{"formula": "Mn(N2H4)(SO4)", "sg": "Pccn", "xc": "r2SCAN", "constant-volume heat capacity at 50 K [J/(mol K)]": 31, "constant-volume heat capacity at 100 K [J/(mol K)]": 72, "constant-volume heat capacity at 200 K [J/(mol K)]": 120, "constant-volume heat capacity at 298 K [J/(mol K)]": 152, "constant-volume heat capacity at 600 K [J/(mol K)]": 211, "constant-volume heat capacity at 1000 K [J/(mol K)]": 247}
{"formula": "PdNi2Zn3", "sg": "P4/mmm", "xc": "PBEsol+DMFT", "γ [mJ/(mol K²)]": 6.330}
{"formula": "cubic Co2GaGe", "sg": "Fm-3m, No. 225", "xc": "PBEsol+DMFT", "γ [mJ/(mol K²)]": 27.248}
{"formula": "Ba2STe", "sg": "R-3m", "xc": "r2SCAN", "minimum optical phonon frequency ω_min at the Γ point (imaginary modes negative) [cm-1]": 70.34, "directionally averaged linear coefficient of thermal expansion (CTE) at 300 K [10⁻⁶/K]": 13.79, "macroscopic Grüneisen parameter at 300 K": 1.439, "constant-pressure heat capacity (Cp) at 300 K [J/(mol K)]": 99.20, "entropy S at T = 298.15 K [J/(mol K)]": 179.80}
{"formula": "Li2Ag3PuO6", "sg": "C2/m", "xc": "r2SCAN", "50 K vibrational entropy [J/(mol K)]": 36, "100 K vibrational entropy [J/(mol K)]": 97, "200 K vibrational entropy [J/(mol K)]": 209, "298 K vibrational entropy [J/(mol K)]": 299, "600 K vibrational entropy [J/(mol K)]": 486, "1000 K vibrational entropy [J/(mol K)]": 634}
{"formula": "trigonal NbV8Mo3", "sg": "P3m1, No. 156", "xc": "r2SCAN", "convex hull distance ΔE_hull [meV atom⁻¹]": 87, "crystal binding energy relative to isolated atoms [eV/atom]": 5.06, "DOS at the Fermi level [per eV per atom]": 0.60, "unenhanced Sommerfeld coefficient γ [mJ/(mol K²)]": 17.0, "ρ [g/cm^3]": 7.58}
{"formula": "tetragonal HfCo4Ge2", "sg": "P42/mnm, No. 136", "xc": "r2SCAN", "convex hull distance ΔE_hull [meV atom⁻¹]": 75, "crystal binding energy relative to isolated atoms [eV/atom]": 4.96, "DOS at the Fermi level [per eV per atom]": 0.57, "unenhanced Sommerfeld coefficient γ [mJ/(mol K²)]": 9.38, "ρ [g/cm^3]": 10.01, "ΔEf with SOC [eV/atom]": -0.245}
{"formula": "tetragonal Ti2CrRh9", "sg": "P4/mmm, No. 123", "xc": "r2SCAN", "convex hull distance ΔE_hull [meV atom⁻¹]": 9, "crystal binding energy relative to isolated atoms [eV/atom]": 5.64, "DOS at the Fermi level [per eV per atom]": 0.78, "unenhanced Sommerfeld coefficient γ [mJ/(mol K²)]": 22.1, "ρ [g/cm^3]": 10.77}
{"formula": "cubic Sr4P3", "sg": "I-43d, No. 220", "xc": "r²SCAN+rVV10", "convex hull distance ΔE_hull [meV atom⁻¹]": 55, "crystal binding energy relative to isolated atoms [eV/atom]": 3.87, "DOS at the Fermi level [per eV per atom]": 0.93, "unenhanced Sommerfeld coefficient γ [mJ/(mol K²)]": 15.33, "ρ [g/cm^3]": 3.76}
{"formula": "trigonal HfMo2Si2C5", "sg": "P3m1, No. 156", "xc": "PBEsol+DMFT", "γ [mJ/(mol K²)]": 4.23}
{"formula": "tetragonal La4ScTe5", "sg": "I4/mmm, No. 139", "xc": "r²SCAN+rVV10", "convex hull distance ΔE_hull [meV atom⁻¹]": 59, "crystal binding energy relative to isolated atoms [eV/atom]": 5.05, "DOS at the Fermi level [per eV per atom]": 0.71, "unenhanced Sommerfeld coefficient γ [mJ/(mol K²)]": 16.6, "ρ [g/cm^3]": 6.39, "ΔEf with SOC [eV/atom]": -1.680}
{"formula": "tetragonal Ag2HgSnS4", "sg": "I-42m, No. 121", "xc": "r²SCAN+rVV10", "50 K vibrational entropy [J/(mol K)]": 80.0, "100 K vibrational entropy [J/(mol K)]": 151.2, "200 K vibrational entropy [J/(mol K)]": 256.0, "298 K vibrational entropy [J/(mol K)]": 327.2, "600 K vibrational entropy [J/(mol K)]": 461.6, "1000 K vibrational entropy [J/(mol K)]": 562.4}
{"formula": "tetragonal Y2RhPd", "sg": "P4/mmm, No. 123", "xc": "r2SCAN", "convex hull distance ΔE_hull [meV atom⁻¹]": 21, "crystal binding energy relative to isolated atoms [eV/atom]": 5.32, "DOS at the Fermi level [per eV per atom]": 0.48, "unenhanced Sommerfeld coefficient γ [mJ/(mol K²)]": 4.56, "ρ [g/cm^3]": 7.78}
{"formula": "tetragonal Rh2CuAl", "sg": "P4/mmm, No. 123", "xc": "PBEsol+DMFT", "γ [mJ/(mol K²)]": 12.600}
{"formula": "cubic MoRu12", "sg": "Im-3, No. 204", "case": "with the lattice vectors of MoAl12", "xc": "PBEsol+DMFT", "γ [mJ/(mol K²)]": 60.94}
{"formula": "tetragonal CsRh2As2(101) surface", "sg": "I4/mmm, No. 139", "case": "d_slab = 3.8 Å", "xc": "PBEsol+DMFT", "γ [mJ/(mol K²)]": 12.720}
{"formula": "tetragonal RuPb2", "sg": "I4/mcm, No. 140", "case": "external pressure of 6 GPa", "xc": "PBEsol+DMFT", "γ [mJ/(mol K²)]": 6.495}
{"formula": "hexagonal Ti2Mn3Si", "sg": "P63/mmc, No. 194", "case": "double counting: fixed, bands: pbesol, kelvin: 600", "xc": "PBEsol+DMFT at 600 K with a fixed double counting", "magnetic-ion contribution to the states at the poorer edge of the DMFT gap (0 if there is no gap or a wide band sets it) [%]": 0.00, "electronic heat capacity coefficient by DMFT [mJ/(mol K²)]": 27.6}
{"formula": "hexagonal CaAg2Al3", "sg": "P6/mmm, No. 191", "xc": "r2SCAN", "convex hull distance ΔE_hull [meV atom⁻¹]": 0.0, "crystal binding energy relative to isolated atoms [eV/atom]": 3.40, "DOS at the Fermi level [per eV per atom]": 0.25, "unenhanced Sommerfeld coefficient γ [mJ/(mol K²)]": 3.60, "ρ [g/cm^3]": 4.86}
{"formula": "PdGe13Si17P", "sg": "P1", "xc": "r2SCAN", "convex hull distance ΔE_hull [meV atom⁻¹]": 62, "crystal binding energy relative to isolated atoms [eV/atom]": 4.27, "DOS at the Fermi level [per eV per atom]": 0.14, "unenhanced Sommerfeld coefficient γ [mJ/(mol K²)]": 10.9, "ρ [g/cm^3]": 3.85}
{"formula": "cubic Ti9Ru15Ge8", "sg": "F-43m, No. 216", "xc": "r²SCAN, harmonic", "ratio of the frequencies just above and just below the lowest phonon gap in r2SCAN (1 for a gapless spectrum)": 1, "vibrational zero-point energy at the r²SCAN level [meV atom⁻¹]": 38.2, "r2SCAN phonon entropy Sph(298 K) [J/(mol K)]": 877}
{"formula": "orthorhombic Ba6SbS4", "sg": "Cmcm, No. 63", "xc": "r²SCAN+rVV10", "convex hull distance ΔE_hull [meV atom⁻¹]": 32, "crystal binding energy relative to isolated atoms [eV/atom]": 4.64, "DOS at the Fermi level [per eV per atom]": 0.16, "unenhanced Sommerfeld coefficient γ [mJ/(mol K²)]": 4.2, "ρ [g/cm^3]": 4.49, "ΔEf with SOC [eV/atom]": -2.056}
{"formula": "orthorhombic BaAu3Zn2", "sg": "Cmcm, No. 63", "xc": "r2SCAN", "convex hull distance ΔE_hull [meV atom⁻¹]": 0.0, "crystal binding energy relative to isolated atoms [eV/atom]": 3.12, "DOS at the Fermi level [per eV per atom]": 0.36, "unenhanced Sommerfeld coefficient γ [mJ/(mol K²)]": 5.04, "ρ [g/cm^3]": 10.97, "ΔEf with SOC [eV/atom]": -0.581}
{"formula": "Cu2GeS3", "sg": "Cmc21", "xc": "r2SCAN", "constant-volume heat capacity at 50 K [J/(mol K)]": 38.4, "constant-volume heat capacity at 100 K [J/(mol K)]": 79.8, "constant-volume heat capacity at 200 K [J/(mol K)]": 121.2, "constant-volume heat capacity at 298 K [J/(mol K)]": 135.6, "constant-volume heat capacity at 600 K [J/(mol K)]": 145.8, "constant-volume heat capacity at 1000 K [J/(mol K)]": 148.2, "lab value": "Cu2GeS3 (high-temperature, F-43m): heat capacity 151 J/(mol K) (300 K)"}
{"formula": "tetragonal Fe4Ni5", "sg": "I4/mmm, No. 139", "xc": "r2SCAN", "convex hull distance ΔE_hull [meV atom⁻¹]": 30, "crystal binding energy relative to isolated atoms [eV/atom]": 4.74, "DOS at the Fermi level [per eV per atom]": 0.98, "unenhanced Sommerfeld coefficient γ [mJ/(mol K²)]": 20.88, "ρ [g/cm^3]": 8.52}
{"formula": "amorphous Fe72Nb16B12", "xc": "r2SCAN", "remark": "a learned potential made the glass", "S_vib at T = 300 K [k_B per atom]": 3.31, "zero-point energy [meV atom⁻¹]": 42.7}
{"formula": "tetragonal Ba2IrCuN", "sg": "P4/mmm, No. 123", "xc": "r²SCAN+rVV10", "convex hull distance ΔE_hull [meV atom⁻¹]": 36, "crystal binding energy relative to isolated atoms [eV/atom]": 4.62, "DOS at the Fermi level [per eV per atom]": 0.37, "unenhanced Sommerfeld coefficient γ [mJ/(mol K²)]": 4.40, "ρ [g/cm^3]": 7.43, "ΔEf with SOC [eV/atom]": -0.420}
{"formula": "tetragonal LuAu2", "sg": "I4/mmm, No. 139", "xc": "r2SCAN", "constant-volume heat capacity at 50 K [J/(mol K)]": 44.4, "constant-volume heat capacity at 100 K [J/(mol K)]": 64.5, "constant-volume heat capacity at 200 K [J/(mol K)]": 72.0, "constant-volume heat capacity at 298 K [J/(mol K)]": 73.5, "constant-volume heat capacity at 600 K [J/(mol K)]": 74.4, "constant-volume heat capacity at 1000 K [J/(mol K)]": 74.7}
{"formula": "tetragonal LaScSi", "sg": "I4/mmm, No. 139", "xc": "r2SCAN", "convex hull distance ΔE_hull [meV atom⁻¹]": 0.0, "crystal binding energy relative to isolated atoms [eV/atom]": 4.91, "DOS at the Fermi level [per eV per atom]": 0.55, "unenhanced Sommerfeld coefficient γ [mJ/(mol K²)]": 3.87, "ρ [g/cm^3]": 4.56}
{"formula": "monoclinic Na2AlRhO4", "sg": "C2/m, No. 12", "xc": "r²SCAN, harmonic, at constant volume", "r2SCAN harmonic phonon heat capacity at 298 K [J/(mol K)]": 148.8}
{"formula": "tetragonal AgIn12Bi3", "sg": "P4/mmm, No. 123", "xc": "r2SCAN", "convex hull distance ΔE_hull [meV atom⁻¹]": 82, "crystal binding energy relative to isolated atoms [eV/atom]": 2.37, "DOS at the Fermi level [per eV per atom]": 0.42, "unenhanced Sommerfeld coefficient γ [mJ/(mol K²)]": 15.7, "ρ [g/cm^3]": 8.03, "ΔEf with SOC [eV/atom]": 0.036}
{"formula": "hexagonal Zn3BN3", "sg": "P63/m, No. 176", "xc": "PET-MAD, harmonic, at constant volume, on a structure that the potential relaxed and DFT didn't", "lattice specific heat Cv at 298 K (harmonic phonons, ML potential) [J/(mol K)]": 118.3}